Within r2SCAN with HSE06 band edges, ErBi on AlN(10-10) (remark: this method failed its lab check; 4f levels left out) is found to have a Schottky barrier to the conduction band of 2.23 eV and a Schottky barrier to the valence band of 3.38 eV.

A neutral H interstitial in Cd2HgS3 in P63mc (36-atom cell, from the pure elements) was studied in r2SCAN+D3(BJ), where its E_f equals 1.39 eV.

monoclinic Sc6Bi3Sb2Te in C2/m, no. 12 was studied in r2SCAN+rVV10, where its L* value equals 72, its CIE a* equals 1, its colour coordinate b* equals -3 and its C*_ab equals 3.

Within SevenNet-0 (machine-learned potential), Sb replacing As (Sb_As) (site 2 of 5) in monoclinic BeAs2 in C2/c, no. 15 (site fraction 1/16) is found to have a substitution energy of 0.24 eV.

Within DFT (r2SCAN), tetragonal Ta4GaP in P4/mcc, no. 124 is found to have a volume per atom of 16.1 Å³ per atom.

Within DFT (r2SCAN), a tetragonal Ni2Se(112) slab in P4/nmm, no. 129 (spin-restricted) (remark: perhaps lowered by a distortion) is found to have a surface energy γ of 0.18 J/m2.

triclinic CaMn23F48 in P1, no. 1 was studied in r2SCAN+U, where its calculated bandgap energy equals 3.69 eV.

orthorhombic PbNi(SeO3)2 in Cmc21, no. 36 was studied in r2SCAN+U and HSE06, where its static dielectric constant ε_0 equals 16.6.

Within DFT (r2SCAN), tetragonal ordered Cs0.5K0.25Rb0.25CaSb in I4mm, no. 107 (remark: doubtful) is found to have a harmonic mean of the directional hole effective masses of 3.036 m0.

Within DFT (r2SCAN), tetragonal Sr5Ca4Mg in P4/mmm, no. 123 is found to have a cohesive energy (E_coh) of 1.89 eV per atom and a volumetric mass density of 2.19 g/cm^3.

Within DFT (r2SCAN), Dy3Cu4Ge4 in Immm is found to have a stiffness coefficient c44 of 69.2 GPa, a stiffness coefficient c55 of 72.7 GPa and a stiffness coefficient c66 of 92.2 GPa.

Within DFT (r2SCAN), monoclinic Na5AgO4 in C2/m, no. 12 is found to have a total magnetic moment per atom of 0.00 Bohr magnetons per atom.